According to DFT (PBEsol), NbScLu2O7 (Cmcm) has a cell volume V of 530.0 Å³, a number of formula units Z of 4 and a volume per atom of 12.05 Å³.
At the PBE+D3 level, MnCoNiLi3O6 (C2) shows a cell volume V of 199.0 Å³ and a number of atoms in the cell of 24.
According to DFT (r2SCAN), Ni2BaAsP (P4/nmm) has a cell volume V of 192.1 Å³ and a number of atoms in the cell of 10.
At the DFT (r2SCAN) level, PbCsPO4 (Pnma) shows a cell volume V (Z = 4) of 513.2 Å³ and a volume per atom of 18.33 Å³.
At the r2SCAN+rVV10 level, Ag2CeK2Se4 (C2/m) shows a cell volume V of 477.5 Å³ and a number of formula units Z of 2.
According to DFT (PBEsol), Al4NiPt2Rh (Cmmm) has a cell volume V of 214.1 Å³ and a number of formula units Z of 2.
At the DFT (LDA) level, In3BN4 (Cm) shows a cell volume V (Z = 2) of 200.4 Å³.
At the DFT (r2SCAN) level, NbSiAs (P4/nmm) shows a cell volume V of 97.20 Å³ and a number of atoms in the cell of 6.